DFT results

half-Heusler HfPtSn was studied in r²SCAN, where its cohesive energy equals 6.19 eV per atom.
Within r²SCAN, Ag2Te2O7 [#74] is found to have a calculated band gap of 0.0 eV.
HfSiO4 [I41/amd] was studied in PBE0, where its electronic permittivity equals 3.52, its lowest optical vibration at Γ equals 150 cm⁻¹ and its highest vibration at Γ, with the longitudinal shift equals 1119 cm⁻¹. In experiments on HfSiO4 (phase not stated), the electronic permittivity is 3.8.
Within r²SCAN, LaNbSi [P4/nmm] is found to have a bulk modulus of 70 GPa.
SnGe3 [#122] was studied in r²SCAN+rVV10+SOC, where its formation energy equals 0.0 eV/atom.
Within r²SCAN, LaCu3O6 [#166] is found to have a density of 5.01 g/cm³ and a cohesive energy of 4.60 eV/atom.
V6PdSn [#200] was studied in r²SCAN, where its states at the Fermi level equals 1.16 per eV per atom.
Within GGA-PBEsol, UAsTe [#129] is found to have an elastic constant C13 of 63.13 GPa, an elastic constant C33 of 104.5 GPa, an elastic constant C44 of 39.82 GPa, a largest spin moment on one atom of 2.017 μB, a Poisson's ratio (Hill average) of 0.298 and a longitudinal speed of sound in a polycrystal of 3.651 km/s. In the lab, UAsTe (I4/mmm) shows an ordered moment of 1.29 μB (for U, neutron diffraction).
Within r²SCAN+rVV10, tin-119 Mössbauer spectra of SnSbSe [#166] is found to have an isomer shift against CaSnO3 or SnO2 (Sn) of 2.94 mm/s, a quadrupole splitting (Sn) of 0.59 mm/s, a field gradient Vzz (Sn) of -7.10 ×10²¹ V/m² and a field gradient's asymmetry (Sn) of 0.00.
Ba3Pt2ZrO9 [#194] was studied in r²SCAN, where its volume equals 14 Å³/atom.
Ca5Ag3 [#140] was studied in r²SCAN, where its shear modulus equals 13.2 GPa, its Young's modulus equals 34.9 GPa, its Poisson ratio equals 0.32, its density equals 3.68 g/cm³, its hydrostatic bulk modulus equals 31.8 GPa and its universal anisotropy index equals 0.34.
Within r²SCAN+rVV10 shifted to the HSE06 gap, RbNaIrCl6 [#149] is found to have a calculated onset above band gap of 0.08 eV, an onset of direct absorption at 10 per μm of 1.56 eV, a direct absorption at 589 nm of 0.00 per μm and an efficiency of an ideal solar cell 0.5 μm thick by direct absorption of 21.9 %.
amorphous Ge43Se36Te21 was studied in r²SCAN+rVV10 (remark: a learned potential made the glass; this method failed its lab check; its conductivities tend to be low), where its Allen-Feldman thermal conductivity (600 K) equals 0.168 W/(m K).
Within r²SCAN, ScRu2Bi [#225] is found to have an electrons per atom (filled shells, Bi 6p) of 3.2 and a band centre from the Fermi level (filled shells, Bi 6p) of -5.20 eV.
Within r²SCAN+U, Ti2NbO5 [Pca21] (remark: the magnetic order is undecided) is found to have a largest atomic moment of 0.63 μB, a magnetisation of 0.00 T and a lead of parallel spins over the best other order of 0.0 meV per magnetic atom.
Within r²SCAN+rVV10, glassy Ta0.51Nb0.49O2.5 (remark: a learned potential made the glass) is found to have a density of 5.704 g/cm³, a Young's modulus of 80.371 GPa, a mean coordination of the cations of 5.685, a mean bond length of 1.959 Å and a formation energy of -2.925 eV/atom.
Within OFR2, Fe5IrSi2 [#115] is found to have a volume of 11 Å³/atom.
A F antisite on the O site in BiB2O4F [#145] (site 3a at 0.15 0.59 0.31) was studied in HSE06 (remark: further charges may be stable), where its transition level above valence band (+1/-1) equals 4.22 eV and its transition level below conduction band (+1/-1) equals 1.73 eV.
Ba2Zn3AlGe4 [#115] was studied in r²SCAN, where its electrons per atom (filled shells, Ba 5p) equals 6.0, its band centre from the Fermi level (filled shells, Ba 5p) equals -13.76 eV, its electrons per atom (filled shells, Zn 3d) equals 10, its band centre from the Fermi level (filled shells, Zn 3d) equals -7.65 eV, its electrons per atom (filled shells, Al 3p) equals 2.1 and its band centre from the Fermi level (filled shells, Al 3p) equals -4.69 eV.
Within r²SCAN+rVV10, Zn2TeSe [#115] is found to have an electrons per atom (filled shells, Se 4p) of 5.2 and a band centre from the valence band top (filled shells, Se 4p) of -2.89 eV.
Within r²SCAN shifted to the HSE06 gap+SOC, Hg2GeTe4 [#82] is found to have a calculated onset above band gap of 0.00 eV, an onset of direct absorption at 10 per μm of 1.65 eV, a direct absorption at 589 nm of 26 per μm and an efficiency of an ideal solar cell 0.5 μm thick by direct absorption of 15.5 %.
α-LiMgP was studied in r²SCAN+rVV10, where its density equals 1.94 g/cm³, its energy above competing phases equals -91 meV/atom and its cohesive energy equals 3.22 eV/atom.
Ba2MgTaO6 [#225] was studied in r²SCAN, where its absorption of a small sphere in water (400 to 700 nm) equals 0.95 μm²/μm³ and its absorption of a small sphere in water (700 to 1350 nm) equals 10 μm²/μm³.
Au5SnSi [P4/mmm] was studied in r²SCAN, where its interband ε2 (0.5 eV) equals 85, its interband ε2 (0.75 eV) equals 41, its interband ε2 (1 eV) equals 31, its interband ε2 (1.25 eV) equals 30, its interband ε2 (1.5 eV) equals 27 and its interband ε2 (2 eV) equals 21.
Within r²SCAN, KNaV2O6 [#15] is found to have a mean on site force constant (K) of 44 N/m, a mean on site force constant (Na) of 51 N/m, a mean on site force constant (V) of 794 N/m and a mean on site force constant (O) of 258 N/m.
LaAg2In [#194] was studied in r²SCAN, where its absorption of a small sphere in water (400 to 700 nm) equals 23 μm²/μm³ and its absorption of a small sphere in water (700 to 1350 nm) equals 7.4 μm²/μm³.
Electrons in MgGaAlSe4 [I-4] was studied in r²SCAN+SOC, where its highest power factor over relaxation time (300 K) equals 5.8 ×10¹⁰ W/(m K² s), its highest power factor over relaxation time (600 K) equals 19 ×10¹⁰ W/(m K² s) and its highest power factor over relaxation time (900 K) equals 34 ×10¹⁰ W/(m K² s).
Within r²SCAN, CuPt2Se4 [#10] is found to have a states at the Fermi level per eV per atom of its element (Cu 3d) of 0.028, a states at the Fermi level per eV per atom of its element (Pt 5d) of 0.018 and a states at the Fermi level per eV per atom of its element (Se 4p) of 0.023.
A neutral Nb vacancy defect in NbWMo2Si8 [#123] (48-atom cell) was studied in GGA-PBEsol, where its density of states within about 0.4 eV of the Fermi level equals 0.244 states/eV per atom.
Within r²SCAN, Cs2KAl3F12 [#166] is found to have a highest mode slope of 5.7 cm-1/GPa, a highest mode Gruneisen parameter of 0.36, a least Gruneisen parameter of modes from 50 cm-1 of 0.08 and a bulk modulus of 44 GPa.
Within r²SCAN+SOC, BaSrNH [#160] is found to have a valence spin splitting of 29 meV and a conduction spin splitting of 0.00 meV.
NbWCuAl3 [R3m] was studied in HSE06, where its formation energy equals -0.3 eV/atom.